| formula | symmetry | theory | result |
|---|---|---|---|
| C2H6Br5SeTa | Cmc2_1 | r²SCAN+rVV10 | volume of the unit cell 1175 Å³; number of formula units Z 4; volume per atom 19.59 Å³ |
| YAuSi | P-6m2 | DFT-r2SCAN | volume of the unit cell 62.40 Å³; number of atoms in the cell 3 |